DFT results

Crystal & Space group & Method & Result \\
\hline
wittichenite-type Cu3SbS3 & - & DFT-r2SCAN & largest shear thickness coupling k2 1.5 %; largest clamped film e31f 0.22 C/m²; largest harvesting figure 0.48 GPa \\
orthorhombic SrLaMg6 & #38 & DFT-r2SCAN & quadrupole coupling size (La) 23.0 MHz; highest NQR line (La) 4.91 MHz \\